Calculated properties

Hf3TiO8 [P-1] by r2SCAN => first-neighbor distance r(Ti–O) 1.87 Å, first-neighbor distance r(Hf–O) 2.01 Å
hexagonal Pt$_{2}$PTe$_{2}$ [P6$_{3}$/mmc] by r²SCAN+rVV10 => first-neighbor distance r(Pt–P) 2.62 Å, first-neighbor distance r(Pt–Te) 2.64 Å
triclinic CrW$_{3}$(PO$_{4}$)$_{6}$ [P1] by r²SCAN+U => first-neighbor distance r(P–O) 1.49 Å, first-neighbor distance r(W–O) 1.88 Å, first-neighbor distance r(Cr–O) 1.96 Å
monoclinic CaRhSi [P2$_{1}$/c] by r2SCAN => first-neighbor distance r(Rh–Si) 2.32 Å, first-neighbor distance r(Ca–Rh) 2.94 Å
triclinic Zn$_{6}$Ga$_{2}$Al [P-1] by r2SCAN => shortest Zn–Zn distance 2.63 Å, shortest Ga–Ga distance 2.71 Å, first-neighbor distance r(Ga–Al) 2.74 Å
Cs2Ce2ZrSe6 [C2/m] by r²SCAN+rVV10 => first-neighbor distance r(Zr–Se) 2.73 Å, first-neighbor distance r(Ce–Se) 2.97 Å, first-neighbor distance r(Cs–Se) 3.57 Å
Rb3MgNi2F9 [P-3m1] by r²SCAN+U => first-neighbor distance r(Mg–F) 2.02 Å, first-neighbor distance r(Ni–F) 2.04 Å, first-neighbor distance r(Rb–F) 2.86 Å
rhombohedral KCuCl$_{2}$ [R-3m] by r²SCAN+rVV10 => first-neighbor distance r(Cu–Cl) 2.09 Å, first-neighbor distance r(K–Cl) 3.09 Å